DFT results

Compound, Space group, Functional, Result
Sr2AuAs, R-3m, HSE06, volume of the unit cell (hexagonal axes) 400.3 Å³; number of atoms in the cell 12
Cd5ZnTe6, "C2/m, no. 12", PET-MAD-S 1.6 (machine-learned potential), volume of the unit cell (24 atoms) 681.9 Å³
Mn5CoIn6, "Immm, no. 71", PBEsol, volume of the unit cell 443.3 Å³; number of atoms in the cell 24
C40 VSi2, P6422, r2SCAN, volume of the unit cell 112.4 Å³; number of atoms in the cell 9
MgTi3Ru4, R-3m, PBEsol, "volume of the unit cell (hexagonal axes, 24 atoms) 340.1 Å³"
TaRh2Al3, "P4/mmm, no. 123", PET-MAD-S 1.6 (machine-learned potential), volume of the unit cell (Z = 1) 85.97 Å³
MnFe5, "Amm2, no. 38", PBEsol, volume of the unit cell (Z = 2) 118.7 Å³
CuBSeS, "P-4, no. 81", PET-MAD-S 1.6 (machine-learned potential), volume of the unit cell (Z = 4) 247.4 Å³